Simulation summary

Formula; Symmetry; Method; Calculated least direct gap [eV]
NaV₂F₆; P4/nbm; r2SCAN; 0.17